First-principles data

1. ZrN (P63/mmc): PBE cell volume 49.05 Å³, number of formula units Z 2
2. Li₂AsBiO₆ (No. 146): MACE-MPA-0 (machine-learned potential) cell volume (hexagonal axes) 342.8 Å³, number of atoms in the cell 30
3. LiInO (No. 123): PBE cell volume (3 atoms) 41.66 Å³, volume per atom 13.89 Å³
4. Ga₂AgNaTe₄ (No. 82): PBEsol cell volume (16 atoms) 506.8 Å³, volume per atom 31.68 Å³
5. ordered Cd₀.₅Zn₀.₅Sc (No. 123): PET-MAD-S 1.6 (machine-learned potential) cell volume (4 atoms) 80.93 Å³
6. Al₃GaPd₄Y₂ (No. 115): r²SCAN cell volume 183.6 Å³, number of formula units Z 1
7. Sn₂PbBaO₆ (No. 38): PET-OMat-S (machine-learned potential) cell volume (Z = 2) 290.4 Å³
8. Mg2Al2ZnS6 (C2/m): PET-OMat-S (machine-learned potential) cell volume 399.4 Å³, number of atoms in the cell 22
9. silver gallium sulfide (AgGaS₂) (No. 156): B3LYP cell volume (4 atoms) 80.35 Å³
10. Sn₂MoS₅Se (No. 8): r2SCAN+rVV10 cell volume (Z = 2) 404.5 Å³, volume per atom 22.47 Å³
11. LaIn3 (P63/mmc): PBE cell volume (8 atoms) 220.2 Å³
12. bismuth tantalate (BiTaO₄) (No. 65): SevenNet-l3i5 (machine-learned potential) cell volume 174.4 Å³, number of formula units Z 2, volume per atom 14.53 Å³
13. AlSc₂C (No. 194): PBEsol cell volume 137.4 Å³, number of atoms in the cell 8
14. SiH₂F₂ (No. 215): rev-vdW-DF2 cell volume 162.2 Å³, number of atoms in the cell 10
15. In4Cu4Bi3Sb (P-43m): r²SCAN cell volume (Z = 1) 279.9 Å³, volume per atom 23.33 Å³
16. CaBaGe (No. 62): r2SCAN+rVV10 cell volume (Z = 4) 393.5 Å³
17. Cd2SSe (P4/mmm): PET-OMat-S (machine-learned potential) cell volume 89.26 Å³, number of formula units Z 1, volume per atom 22.31 Å³
18. AlIn₂Sb₃ (No. 36): PET-OMAD-S (machine-learned potential) cell volume (24 atoms) 781.8 Å³
19. YbCaBr₄ (No. 65): r2SCAN+rVV10 cell volume 394.7 Å³, number of atoms in the cell 12, volume per atom 32.89 Å³
20. AgCoTe₄ (No. 10): HISS cell volume 154.6 Å³, number of atoms in the cell 6
21. V₂ZnSe₄ (No. 227): MACE-MPA-0 (machine-learned potential) cell volume (Z = 8) 1203 Å³, volume per atom 21.49 Å³
22. NbTaSrCa₃O₉ (No. 156): MACE-MPA-0 (machine-learned potential) cell volume 236.3 Å³, number of formula units Z 1
23. Zn₄Pt₃RhSr₂ (No. 115): r²SCAN cell volume 192.7 Å³, number of atoms in the cell 10
24. Mo₂LaSi₂C (No. 123): PET-OMAD-S (machine-learned potential) cell volume 95.98 Å³, number of atoms in the cell 6, volume per atom 16.00 Å³